First-principles data

compound & space group & theory & absorption of a small sphere in water (400 to 700 nm) [μm²/μm³] & absorption of a small sphere in water (700 to 1350 nm) [μm²/μm³] \\
\hline
ZnInGa$_3$ & I4mm & r2SCAN & 4.7 & 1.8 \\